We ran r2SCAN+rVV10 on CrF2Hg2 in P4/mbm and found that its Cr-site μ_spin magnitude (incl. SOC) is 2.96 μB.
When Bi2Te3 in C2/m is calculated with r2SCAN+rVV10, the ΔEf is -0.2 eV atom⁻¹. Measurements on Bi2Te3 (R-3m) find a formation enthalpy of -78.24 kJ/mol (298 K).
When a thin film exposing the (0001) face of Ca (thickness ≈ 13 Å, Sr substituted for the outermost Ca) is calculated with EV93, the calculated VBM–CBM gap is 0.0 eV.
We ran DFT-r2SCAN on La3Ni26 (0001) in P-3m1 and found that its surface energy σ is 2.0 J/m².
We ran r2SCAN+U on As2Ba2MnO8 in P-1 and found that its mean atomic volume is 16 Å^3/atom.
When BaO6Si2Sn in Cmcm is calculated with DFT-HSE06, the electronic part of the relative permittivity (εel) is 3.19, the refractive index n is 1.79, the linear birefringence is 0.062, the R (below Eg) is 0.080 and the high-frequency polarizability α∞ is 15.2 Å³ per formula unit.
We ran DFT-r2SCAN on AuCa2Ge2Si in Fmmm and found that its reflectance dip wavelength is 720 nm and its reflectance at the dip minimum is 38 %.
We ran DFT-r2SCAN on CuGa3Ni2 in P-3m1 and found that its density is 8.799 g/cc, its average nearest-neighbour interatomic distance is 2.501 Å, its lattice parameter a is 4.106 Å, its c lattice constant is 5.043 Å and its average distance from the Ga site to its first coordination shell is 2.650 Å.